Within r²SCAN, a (211)-oriented ScFe4Si2 surface (Pnnm) is found to have an E_vac − EF of 4.27 eV.